r²SCAN run on Al5Ba5Sb (space group P-6m2) finished: average QTAIM charge of Ba = 1.08 e, average QTAIM charge of Al = -0.69 e, average QTAIM charge of Sb = -1.93 e
r²SCAN run on Zn5Rh2Ba (space group Immm) finished: 5d-projected local density of states at the Fermi level per eV per barium atom = 0.64, 4d-projected local density of states at the Fermi level per eV per rhodium atom = 0.44, 3d-projected local density of states at the Fermi level per eV per zinc atom = 0.010
GGA-PBEsol run on HfAl2MgO6 (space group R3), cell parameters taken from MgSc2HfO6 finished: minimum optical phonon frequency ω_min at the Γ point (imaginary modes negative) = 114.4 cm-1, orientationally averaged electronic relative permittivity εr,∞ = 3.894, static refractive index n(0) averaged over directions = 1.973, refractive index difference ne − no = -0.037
r²SCAN run on Y2Ge5 (space group Pmmn), neutral vacant germanium site, Wyckoff position 2b (0.25, 0.75, 0.0), in the Ge-rich limit finished: defect formation enthalpy ΔHf = 0.97 eV
r2SCAN + SOC run on Ti2PtBa4O10 (space group Cmce), conduction electrons finished: Seebeck coefficient (1e+18 cm⁻³ doping, 900 K) = -747 μV K⁻¹, Seebeck coefficient (1e+19 cm⁻³ doping, 900 K) = -549 μV K⁻¹, Seebeck coefficient (1e+20 cm⁻³ doping, 900 K) = -350 μV K⁻¹, Seebeck coefficient (1e+21 cm⁻³ doping, 900 K) = -149 μV K⁻¹
PET-OMAD-S (machine-learned potential) run on zinc telluride (ZnTe) (space group F-43m), sheared by +2.25% between the [110] and [001] axes finished: E_strain = 1.363 meV atom⁻¹, shear stress component = 0.703 GPa
r2SCAN with HSE06 band edges run on GaLiSi2O6 clinopyroxene (space group C2/c), magnesium-for-gallium substitution, at the allowed chemical potentials that minimize its formation energy (remark: further charges may be stable; The perfect crystal gains by a distortion that a defect or a carrier set off in another calculation, so it is probably unstable at 0 K, and these numbers are for the undistorted form) finished: formation energy at the VBM for charge state 0 = 1.10 eV, formation energy at the VBM for charge state -1 = 3.01 eV
r2SCAN with HSE06 band edges run on CaSrF4 (space group R-3m), native fluorine interstitial finished: full width at half maximum of the emission band at room temperature for electron capture at charge 0 = 0.94 eV
r²SCAN run on IrPdSr2O6 (space group C2/m) finished: √⟨u²⟩ per Cartesian component for Sr at 0 K = 0.041 Å, √⟨u²⟩ per Cartesian component for Pd at 0 K = 0.033 Å, √⟨u²⟩ per Cartesian component for Ir at 0 K = 0.027 Å, √⟨u²⟩ per Cartesian component for O at 0 K = 0.058 Å
r²SCAN run on Sr2GaSn6 (space group Amm2) finished: worst-axis ρ0λ = 62.7 ×10⁻¹⁶ Ω m²
r2SCAN with HSE06 band edges run on α-Ga2O3 (space group R-3c), C on O's site finished: emission bandwidth at room temperature for hole capture by a center of charge +2 = 0.74 eV
r²SCAN run on Co4Y3B4N3 (space group I4/mmm) finished: DOS at the Fermi level = 0.22 per eV per atom
r2SCAN+rVV10 run on hexagonal WC(11-20)/monoclinic Lu2WO6(100) finished: shortest nearest-neighbor distance across the interface = 2.02 Å, interface dipole potential = 0.80 eV
r²SCAN run on (111) Zn3Zr3N surface (space group Fd-3m), terminated by 3 Zn, with 3 Zr beneath finished: E_vac − EF = 4.00 eV
r2SCAN+U+rVV10 run on HfTiCl6 (space group P-31c) finished: hafnium electric field gradient (Vzz) = 0.054 ×10²¹ V/m², quadrupole asymmetry parameter for hafnium = 0.27, magnitude of the Hf quadrupole coupling constant = 4.37 MHz, highest Hf NQR frequency = 0.929 MHz, titanium electric field gradient (Vzz) = 4.43 ×10²¹ V/m², quadrupole asymmetry parameter for titanium = 0.01
r2SCAN with HSE06's shift run on non-crystalline Se45Ge42As13 (remark: a learned potential made the glass) finished: refractive index at 1550 nm = 3.516